Computed values

Pr₂Co₂I (praseodymium cobalt iodide) (P6₃/mmc, No. 194) by r2SCAN+rVV10 -> Co spin moment magnitude (with SOC, without 4f moments) 1.70 μ_B, net spin magnetic moment with spin-orbit coupling, excluding 4f moments 2.56 μB per formula unit
TlBa2PrCu2O7 (P4/mmm) by r²SCAN -> Cu spin moment magnitude (with SOC, without 4f moments) 0.49 μ_B